First-principles data

compound  lab value  theory  remark  result
Ca4Sb2O (001) (I4/mmm) with a TiAlN2 (001) (P4/mmm) [rock salt (100)] overlayer  -  r²SCAN+rVV10  this method failed a lab check: work of separation  ideal work of separation 0.85 J m⁻²
zinc blende-type BN (110)/Ga (010) interface  Ga on BN (cubic): work of adhesion 0.225 J/m² (1373 K, liquid metal, wetting angle)  r²SCAN+rVV10  this method failed its lab check  ideal work of separation 0.79 J m⁻²; work of adhesion Wad (at most 2γ_metal) 0.79 J m⁻²; contact angle 114 °
BiOCl (001) (P4/nmm) with a MnGa (001) (P4/mmm) overlayer  -  r²SCAN+rVV10  this method failed a lab check: work of separation  ideal work of separation 0.51 J m⁻²
TiSi-terminated Ti5Si3 (0001)/La (111) interface  -  r²SCAN+rVV10  -  ideal work of separation 2.59 J m⁻²; work of adhesion Wad (at most 2γ_metal) 1.70 J m⁻²; contact angle 0 °; equilibrium interfacial distance d0 2.30 Å
La-terminated La2SiO5 (010)/In (101) interface  -  r²SCAN+rVV10  this method failed a lab check: a work of adhesion's change between two substrates  ideal work of separation 0.67 J m⁻²; work of adhesion Wad (at most 2γ_metal) 0.67 J m⁻²; contact angle 73 °
Ti2Se (010) (Pnnm) with an YPt3 (111) (Pm-3m) overlayer  -  r²SCAN+rVV10  -  ideal work of separation 3.23 J m⁻²; d_min (film–substrate) 2.38 Å; work function difference (YPt3 minus Ti2Se) 0.650 eV
Fm-3m Co2MnAl(110) on Fd-3m ZnCr2O4(110)  -  r²SCAN+rVV10  this method failed a lab check: work of separation  ideal work of separation 1.84 J m⁻²
Ba3V2O8 (01-12) (R-3m) with a GaAs (110) (F-43m) overlayer  -  r²SCAN+rVV10  -  ideal work of separation 0.868 J m⁻²; d_min (film–substrate) 2.02 Å; dipole potential step across the interface 2.06 eV
Cu2O (111) (Pn-3m) with a B6P (0001) (R-3m) overlayer  -  r²SCAN+rVV10  -  ideal work of separation 2.96 J m⁻²; d_min (film–substrate) 1.44 Å; dipole potential step across the interface 0.684 eV
Pm-3m CoAl(100) on Pm-3m ScF3(100), fit 3  -  r²SCAN+rVV10  this method failed a lab check: work of separation  ideal work of separation 1.23 J m⁻²
Cu2GeSe3 (010) (Cc) with a CoSi (110) (P2_13) overlayer  -  r²SCAN+rVV10  this method failed a lab check: work of separation  ideal work of separation 1.35 J m⁻²
Ni2B (112)/Sn (100) interface  -  r²SCAN+rVV10  -  ideal work of separation 2.49 J m⁻²; work of adhesion Wad (at most 2γ_metal) 1.19 J m⁻²; contact angle 0 °; equilibrium interfacial distance d0 1.62 Å
BaWO4 (112) (I4_1/a) with a SrH2 (100) (Pnma) overlayer  -  r²SCAN+rVV10  -  ideal work of separation 0.97 J m⁻²; d_min (film–substrate) 2.00 Å; dipole potential step across the interface 0.54 eV
P-6m2 ZrTe(10-11) on P63/mmc InSe(0001), fit 2  -  r²SCAN+rVV10  this method failed a lab check: work of separation  ideal work of separation 1.24 J m⁻²
Pm-3n W(110) on I-42d AgAlTe2(110)  -  r²SCAN+rVV10  this method failed a lab check: work of separation  ideal work of separation 2.33 J m⁻²
Si (100) (Fd-3m) with a GeS (001) (Pnma) overlayer  -  r²SCAN+rVV10  -  ideal work of separation 0.980 J m⁻²; d_min (film–substrate) 2.14 Å; dipole potential step across the interface -0.0785 eV
Ta-terminated ε-TaN-type TaN (0001)/Mo (110) interface  -  r²SCAN+rVV10  -  ideal work of separation 5.88 J m⁻²; work of adhesion Wad (at most 2γ_metal) 5.88 J m⁻²; contact angle 41.9 °; equilibrium interfacial distance d0 2.24 Å
InS (100) (Pnnm) with a TmTl (100) (Pm-3m) overlayer, lattice match 2  -  r²SCAN+rVV10  this method failed a lab check: work of separation  ideal work of separation 2.89 J m⁻²
Sc2O3 (100) (Ia-3) with a SnO2 (100) (P4_2/mnm) overlayer  -  r²SCAN+rVV10  -  ideal work of separation 1.28 J m⁻²; d_min (film–substrate) 1.97 Å; dipole potential step across the interface 0.52 eV
Ge (100) (Fd-3m) with a CsF (100) (Fm-3m) overlayer  -  r²SCAN+rVV10  -  ideal work of separation 0.455 J m⁻²; d_min (film–substrate) 2.45 Å; dipole potential step across the interface -3.15 eV
GdNbO4 (010) (C2/c) with a Bi2O3 (010) (P2_1/c) overlayer, lattice match 2  -  r²SCAN+rVV10  -  ideal work of separation 0.527 J m⁻²; d_min (film–substrate) 2.29 Å; dipole potential step across the interface -0.716 eV
HgI2 (001) (P4_2/nmc) with an AgGaSe2 (101) (I-42d) overlayer  -  r²SCAN+rVV10  -  ideal work of separation 0.19 J m⁻²; d_min (film–substrate) 3.22 Å; dipole potential step across the interface 0.22 eV
YNi2 (100) (Fd-3m) with a HfSi2 (010) (Cmcm) overlayer  -  r²SCAN+rVV10  -  ideal work of separation 4.29 J m⁻²; d_min (film–substrate) 2.24 Å; work function difference (HfSi2 minus YNi2) 0.46 eV
SrS2 (112) (I4/mcm) with a Ti2N (210) (P4_2/mnm) overlayer  -  r²SCAN+rVV10  this method failed a lab check: work of separation  ideal work of separation 3.45 J m⁻²
GaN (11-20) (P6_3mc) with a Hf5Si3 (10-10) (P6_3/mcm) overlayer  -  r²SCAN+rVV10  this method failed a lab check: work of separation  ideal work of separation 3.11 J m⁻²
AlF3 (10−10)/Ru (0001) interface  -  r²SCAN+rVV10  this method failed a lab check: a work of adhesion's change between two substrates  ideal work of separation 0.210 J m⁻²; work of adhesion Wad (at most 2γ_metal) 0.208 J m⁻²; contact angle 159 °
InSb (111)A (F-43m) with a Ba3P2O8 (0001) (R-3m) overlayer  -  r²SCAN+rVV10  -  ideal work of separation 0.44 J m⁻²; d_min (film–substrate) 2.25 Å; dipole potential step across the interface -1.94 eV
GeAsSe (001) (Pnna) with an InSb (110) (F-43m) overlayer  -  r²SCAN+rVV10  -  ideal work of separation 0.183 J m⁻²; d_min (film–substrate) 3.45 Å; dipole potential step across the interface -0.0610 eV
GeTe (100) (Fm-3m) with a RhTe (10-10) (P6_3/mmc) overlayer  -  r²SCAN+rVV10  this method failed a lab check: work of separation  ideal work of separation 0.49 J m⁻²
Pnnm RuAs2(001) on P63/mmc LiO(0001)  -  r²SCAN+rVV10  -  ideal work of separation 2.72 J m⁻²; d_min (film–substrate) 1.74 Å; dipole potential step across the interface 1.68 eV
P-3m1 Sb2Te(0001) on Pmc21 AlGaN2(100) [wurtzite (11-20)]  -  r²SCAN+rVV10  this method failed a lab check: work of separation  ideal work of separation 0.58 J m⁻²
RbLuO2 (10-14) (R-3m) with a CdSe (110) (F-43m) overlayer  -  r²SCAN+rVV10  -  ideal work of separation 0.483 J m⁻²; d_min (film–substrate) 2.16 Å; dipole potential step across the interface 1.61 eV